| Formula | Space group | Theory | Reflectivity at 450 nm [%] | Reflectivity at 550 nm [%] | Reflectivity at 633 nm [%] | Reflectivity at 650 nm [%] |
|---|---|---|---|---|---|---|
| Nd3InC | Pm-3m | r²SCAN | 54 | 49 | 49 | 49 |
| Nb14WAl | P4/mmm | r²SCAN | 55 | 57 | 66 | 67 |
| Ti4NiPd | P4/mmm | r²SCAN | 53 | 59 | 60 | 61 |
| HfIrZn | Cmcm | r²SCAN | 42 | 41 | 45 | 47 |
| ZrCuAu | I4mm | r²SCAN | 44 | 54 | 55 | 55 |
| BaCu7Zn5 | Imm2 | r²SCAN | 59 | 69 | 76 | 76 |
| ZnGa9Al2 | P4/mmm | r²SCAN | 93 | 92 | 91 | 91 |
| Cr3Rh | Pm-3n | r²SCAN | 58 | 58 | 57 | 57 |
| Sr3Pd2P3 | Cmcm | r²SCAN | 35 | 34 | 34 | 34 |
| Sr3Pt2Zn3 | Cmcm | r²SCAN | 54 | 51 | 52 | 54 |
| DyMg3 | Fm-3m | r²SCAN | 49 | 62 | 55 | 55 |
| Ca6ZnIn5 | Cmmm | r²SCAN | 57 | 56 | 64 | 65 |
| Ti4FeIr5 | P4/mmm | r²SCAN | 55 | 51 | 48 | 48 |
| MnCo2 | Fd-3m | r²SCAN | 57 | 58 | 57 | 58 |
| La2Fe2I | P63/mmc | r2SCAN+rVV10 | 44 | 49 | 50 | 50 |
| ScIrPtGa | Pmmm | r²SCAN | 51 | 47 | 50 | 51 |
| HfRh5Si | P4/mmm | r²SCAN | 57 | 49 | 55 | 57 |
| hcp Mg | P63/mmc | r²SCAN | 92 | 92 | 92 | 92 |
| Nb5WMn4 | P4/mmm | r²SCAN | 61 | 62 | 63 | 63 |
| BaIn4Ge2 | P42/mnm | r²SCAN | 73 | 73 | 75 | 76 |
| Sr2Rh4InSn3 | P-4m2 | r²SCAN | 52 | 56 | 59 | 60 |
| Nb3V3Ir2 | Pmm2 | r²SCAN | 63 | 67 | 66 | 67 |
| MgNi2Sn2 | Pmmn | r²SCAN | 46 | 49 | 56 | 58 |
| Mg6GaBi | Amm2 | r²SCAN | 80 | 78 | 77 | 77 |
| Sc3Cu2Ge4 | C2/m | r²SCAN | 49 | 52 | 50 | 50 |
| BaNiN | P4/mmm | r²SCAN | 34 | 40 | 41 | 41 |
| Hf2NiGeSi | C2/m | r²SCAN | 44 | 51 | 51 | 51 |
| La2Ni2In | Cmmm | r²SCAN | 51 | 58 | 58 | 58 |
| La2AuAl3 | Fmmm | r²SCAN | 48 | 50 | 50 | 50 |
| MgRhPt | Imma | r²SCAN | 65 | 66 | 68 | 69 |
| TiSiTe | P4/nmm | r2SCAN+rVV10 | 42 | 43 | 46 | 45 |
| γ-brass Co2Zn11 | - | r²SCAN | 61 | 59 | 60 | 60 |